First-principles data

compound	symmetry	method	result
MnCa2O3	I4/mmm, #139	r2SCAN+U	density-of-states mass of conduction electrons 0.41 mₑ; 300 K effective density of conduction-band states NC 6.6e+18 per cm³; CB1–CB2 separation within the CBM spin channel 0.43 eV; effective hole mass 3.3 mₑ; m*_DOS,h 3.3 mₑ; Nv at 300 K 1.5e+20 per cm³
PuK3Sb2Se6	C2/m, #12	r2SCAN+rVV10	density-of-states mass of conduction electrons 19 mₑ; 300 K effective density of conduction-band states NC 2.1e+21 per cm³; CB1–CB2 separation within the CBM spin channel 0.00 eV; m*_DOS,h 21 mₑ; Nv at 300 K 2.4e+21 per cm³; ΔE to next VB (same spin) 0.12 eV
NbFrOBr4	C2, #5	r2SCAN+rVV10	density-of-states mass of conduction electrons 5.2 mₑ; 300 K effective density of conduction-band states NC 2.9e+20 per cm³; E_CB2 − E_CB1 0.70 eV; effective hole mass 3.1 mₑ; m*_DOS,h 3.9 mₑ; Nv at 300 K 1.9e+20 per cm³
Pu2UTl2Se6	C2/m, #12	r2SCAN+rVV10	density-of-states mass of conduction electrons 1.5 mₑ; 300 K effective density of conduction-band states NC 4.7e+19 per cm³; CB1–CB2 separation within the CBM spin channel 0.08 eV; energy separation to the opposite-spin conduction band minimum 1.04 eV; effective hole mass 1.4 mₑ; m*_DOS,h 1.6 mₑ
Ta2K4O7	C2/m, #12	r2SCAN meta-GGA	density-of-states mass of conduction electrons 0.59 mₑ; 300 K effective density of conduction-band states NC 1.1e+19 per cm³; E_CB2 − E_CB1 1.10 eV; effective hole mass 6.3 mₑ; m*_DOS,h 5.1 mₑ; Nv at 300 K 2.9e+20 per cm³
Cs3CeU2Te6	C2/m	r2SCAN+rVV10	density-of-states mass of conduction electrons 1.1 mₑ; 300 K effective density of conduction-band states NC 2.7e+19 per cm³; CB1–CB2 separation within the CBM spin channel 0.05 eV; energy separation to the opposite-spin conduction band minimum 0.30 eV; effective hole mass 12 mₑ; m*_DOS,h 12 mₑ
C4H8CuN2O4	P21/c	r2SCAN+rVV10	density-of-states mass of conduction electrons 9.0 mₑ; 300 K effective density of conduction-band states NC 6.8e+20 per cm³; CB1–CB2 separation within the CBM spin channel 0.00 eV; energy separation to the opposite-spin conduction band minimum 0.04 eV; effective hole mass 13 mₑ; m*_DOS,h 5.3 mₑ
hedyphane (Ca2Pb3As3O12Cl)	-	r2SCAN meta-GGA	density-of-states mass of conduction electrons 2.5 mₑ; 300 K effective density of conduction-band states NC 9.8e+19 per cm³; E_CB2 − E_CB1 0.10 eV; effective hole mass 2.0 mₑ; m*_DOS,h 3.9 mₑ; Nv at 300 K 1.9e+20 per cm³
Be2KRb3F8	P-3m1, #164	r2SCAN meta-GGA	density-of-states mass of conduction electrons 0.53 mₑ; 300 K effective density of conduction-band states NC 9.8e+18 per cm³; E_CB2 − E_CB1 2.23 eV; effective hole mass 39 mₑ; m*_DOS,h 25 mₑ; Nv at 300 K 3.1e+21 per cm³
C13H20O3	P-1	r2SCAN+rVV10	density-of-states mass of conduction electrons 9.0 mₑ; 300 K effective density of conduction-band states NC 6.7e+20 per cm³; E_CB2 − E_CB1 0.03 eV; effective hole mass 6.5 mₑ; m*_DOS,h 6.2 mₑ; Nv at 300 K 3.9e+20 per cm³
AlCo4CuSe8	F-43m, #216	r2SCAN meta-GGA	density-of-states mass of conduction electrons 3.7 mₑ; 300 K effective density of conduction-band states NC 1.8e+20 per cm³; E_CB2 − E_CB1 0.01 eV; effective hole mass 3.0 mₑ; m*_DOS,h 6.8 mₑ; Nv at 300 K 4.4e+20 per cm³
NiTeO2	P1	r2SCAN+U	density-of-states mass of conduction electrons 6.4 mₑ; 300 K effective density of conduction-band states NC 4.1e+20 per cm³; CB1–CB2 separation within the CBM spin channel 0.17 eV; effective hole mass 2.1 mₑ; m*_DOS,h 2.3 mₑ; Nv at 300 K 8.8e+19 per cm³